According to r²SCAN+rVV10 with HSE06 band edges, a rhombohedral RbSmS2 (10-14)/trigonal Tm2O2S (0001) heterostructure, coincidence cell 2 (remark: 4f levels left out) has a valence band offset ΔE_v (positive if lower in Tm2O2S) of 0.350 eV and a conduction band offset ΔE_c (positive if lower in Tm2O2S) of -0.693 eV.

At the HSE06 level, MoB2S4 (space group P-6m2) shows a computed minimum direct band gap of 2.49 eV and a computed band-gap energy (incl. SOC) of 2.01 eV.

At the r²SCAN+U level, La2CoGeO6 (space group P21/c) (at 600 K) shows a frequency below which phonons contribute 50% of κ_L of 54 cm^-1 and a frequency below which phonons contribute 90% of κ_L of 256 cm^-1.

According to r²SCAN+U, NdFe3(BO3)4 (space group R32) has a site-averaged Fe spin moment (incl. induced contributions) of 5 Bohr magnetons.